DFT results

Formula	Space group	System	Method	Result
calcium fluorotitanate	Fm-3m, cubic	[110] axis strained uniaxially by +1%	HSE06+BSE	binding energy of the lowest Q = 0 exciton 3.773 eV; energy of the lowest optically active exciton 4.504 eV; refractive index n at 589 nm with electron-hole interaction 1.564
Ca2MgWO6	P21/c	-	HSE06+BSE	binding energy of the lowest Q = 0 exciton 1.583 eV; energy of the lowest optically active exciton 3.800 eV; energy at which optical absorption first reaches 10 per micrometre 3.712 eV; reflectance (589 nm) 13.08 %; refractive index at a wavelength of 589 nm 2.133